{"compound": "Ca₂Au₂Zn", "space_group": "Immm, No. 71", "method": "DFT-r2SCAN", "Au 5d electron count per atom (filled states)": 9.8, "occupied Au 5d band center relative to the Fermi level [eV]": -4.91, "Zn 3d electron count per atom (filled states)": 10, "occupied Zn 3d band center relative to the Fermi level [eV]": -7.49}
{"compound": "LaMn₄Si₂", "space_group": "P4₂/mnm, No. 136", "method": "DFT-r2SCAN", "G-modulus [GPa]": 63.7, "Young modulus [GPa]": 151, "lateral contraction ratio ν": 0.19, "density [g cm⁻³]": 5.66, "bulk modulus B [GPa]": 80.2, "A^U": 0.28}
{"compound": "VFe₃", "space_group": "Pm-3m, No. 221", "system": "+1% uniaxial strain along [111]", "method": "DFT-PBEsol", "remark": "doubtful", "lowest Γ-point phonon frequency excluding acoustic modes (imaginary reported as negative) [cm⁻¹]": 214.9}
{"compound": "MnAuTe₄", "space_group": "C2/m, No. 12", "method": "r²SCAN + spin-orbit coupling", "μ_orb of Mn (spins ∥ b) [μB]": 0.033}
{"compound": "MgZr₃N₄", "space_group": "Pm-3m, No. 221", "method": "HISS+SOC", "B0 [GPa]": 264}
{"compound": "Fr₃LaF₆", "space_group": "C2/m, No. 12", "method": "r²SCAN shifted to the HSE06 gap", "static refractive index n(0)": 1.52, "optical dielectric constant": 2.31, "real refractive index (589 nm)": 1.53, "double refraction at long wavelengths": 0.003, "Δn(589 nm)": 0.003, "Abbe's number": 74}
{"compound": "Sr₂FeAs₂O₆", "space_group": "C2/m, No. 12", "method": "r²SCAN+U", "pressure coefficient of the band gap dE_g/dP [meV/GPa]": -33.6, "theoretical bandgap volume deformation potential αV [eV]": 1.96, "theoretical V(∂Eg^dir/∂V) [eV]": 2.02, "d ln μ/d ln V of the magnetic moment μ": 0.00, "bulk modulus B [GPa]": 58.4}
{"compound": "LaNdAl2O6", "space_group": "R32", "system": "temperature: 300", "method": "DFT-r2SCAN", "lattice thermal conductivity along the most conductive direction at 300 K (BTE, r2SCAN) [W/(m K)]": 8.43, "isotopically pure average lattice thermal conductivity at 300 K (r2SCAN, BTE) [W/(m K)]": 6.94, "four-phonon (4ph) share of scattering among the phonons responsible for heat transport at 300 K from the Peierls–Boltzmann equation in r2SCAN [%]": 13.0, "r2SCAN BTE mean free path Λ50 at 50% thermal conductivity accumulation at 300 K [nm]": 3.3, "κph,a (300 K, r2SCAN BTE) [W/(m K)]": 6.16, "lattice thermal cond. κ_latt ∥ b (T = 300 K, r2SCAN, Boltzmann eq.) [W/(m K)]": 6.16}